{"compound": "CrRh3", "space_group": "Pm-3m, #221", "method": "r2SCAN", "ε″ (interband, 0.5 eV)": 186, "ε″ (interband, 0.75 eV)": 95, "ε″ (interband, 1 eV)": 65, "ε″ (interband, 1.25 eV)": 51, "ε″ (interband, 1.5 eV)": 42, "ε″ (interband, 2 eV)": 25}